Computed values

r²SCAN predicts that Ta2CuC (R-3m) has a formation energy of -0.3 eV per atom.
LAK predicts that AsIn2AlO6 (R3) (remark: doubtful: it includes the strain energy of another functional's geometry) has a formation energy of -2.0 eV per atom.
r²SCAN predicts that Zn5Ga4Al (P4/mmm) has a formation energy of 0.1 eV per atom.
r²SCAN gives Y3NiSn7 (Amm2) a formation energy of -0.5 eV per atom.
r2SCAN+rVV10 gives Sr3Sn2N2 (P21/m) a formation energy of -0.8 eV per atom.
r2SCAN+rVV10 gives CsYP2S7 (P21/c) a formation energy of -1.1 eV per atom.
r2SCAN+rVV10 gives La2NiSnS6 (P-1) a formation energy of -1.5 eV per atom.
r²SCAN gives SrMgZn2Al2 (P-3m1) a formation energy of -0.2 eV per atom.
r²SCAN predicts that Y4Co3Ni (Cc) has a formation energy of -0.1 eV per atom.
r2SCAN0 predicts that TiSn2O4 (P42/mbc) has a formation energy of -2.2 eV per atom.
PET-MAD-S 1.6 (machine-learned potential) predicts that LaAuSn (P63mc) has a formation energy of -0.9 eV per atom.
r2SCAN+rVV10 predicts that CsRbInSb2 (Pnma) has a formation energy of -0.6 eV per atom.
r²SCAN predicts that Hf3Al5 (Pmmm) has a formation energy of -0.4 eV per atom.
r²SCAN gives NdCu4Al8 (I4/mmm) a formation energy of -0.3 eV per atom.
r²SCAN predicts that CaLaIn2 (P4/mmm) has a formation energy of -0.6 eV per atom.
r²SCAN gives V6NiSi (Pm-3) a formation energy of -0.3 eV per atom.
r²SCAN gives Sm10S19 (P42/n) a formation energy of -2.1 eV per atom.
r2SCAN+rVV10 predicts that Ba8Bi3Sb2 (Cmmm) has a formation energy of -1.1 eV per atom.
r2SCAN+rVV10 gives Be2(NH3)B2N2F4 (P3) a formation energy of -2.0 eV per atom.
LDA predicts that HfTiMoCu (P4mm) has a formation energy of -0.1 eV per atom.
r2SCAN+rVV10 predicts that C8H14N4OS (P-1) has a formation energy of -0.1 eV per atom.
r2SCAN+rVV10 predicts that CaIn2Sb2 (P63/mmc) has a formation energy of -0.6 eV per atom.
LDA gives ordered SiS0.5Te0.5Se (Cm) (remark: doubtful: it includes the strain energy of another functional's geometry) a formation energy of -0.3 eV per atom.
r²SCAN gives LiBa4Bi3O12 (Im-3m) a formation energy of -2.0 eV per atom.